DFT results

DFT-r2SCAN run on Tb2GaSe (Cmcm) (remark: 4f moments left out) finished: total spin moment per formula unit = 0.00 μB
r2SCAN+rVV10 run on monoclinic palladium dichloride (C2/c) finished: total spin moment per formula unit = 0.00 μB
r2SCAN+rVV10 run on tetragonal Sc3S4 (I4/mmm) finished: magnetic moment = 0.00 μB/formula unit
DFT-r2SCAN run on Pr7ScNb8O32 (C2) (remark: 4f moments left out) finished: magnetic moment = 0.00 μB per formula unit
DFT-r2SCAN run on orthorhombic NiMnSi finished: net moment = 3.05 μB/formula unit
DFT-PBE run on orthorhombic Pb2Ni2Fe (Pnma) (remark: another spin order may be lower) finished: net magnetic moment = 2.8 μB/formula unit
DFT-r2SCAN run on tetragonal NiCo2Fe3 (P4/mmm) finished: magnetic moment = 13.07 μB/formula unit
DFT-PBE run on cubic NaK3Se (Pm-3m) finished: total spin moment = 0.00 μB per formula unit
DFT-r2SCAN run on orthorhombic Zr2CuO5 (Cmmm) finished: magnetic moment per formula unit = 0.00 μB
DFT-PBE run on orthorhombic NbTi2Zr (Pmmn) finished: net moment = 0.00 μB/formula unit
DFT-PBEsol run on monoclinic CrHf11Mg12B47C (Cm) finished: total spin moment per formula unit = 0.00 μB
r2SCAN+rVV10 run on trigonal magnesium dibromide (P-3m1) finished: total magnetic moment = 0.00 μB per formula unit
DFT-r2SCAN run on triclinic Sn4Na8O11 (P1) finished: magnetic moment = 0.00 μB/formula unit
TASK run on tetragonal CrLi2NaO4 (I-42m) (remark: other calculations of this phase find no net moment) finished: total spin moment = 1.00 μB/formula unit
DFT-PBE run on Pd2Sn (P63/mmc) finished: net moment = 0.00 μB/formula unit
r2SCAN+U run on double perovskite ZnSr2TeO6 (I4/m) finished: magnetic moment per formula unit = 0.00 μB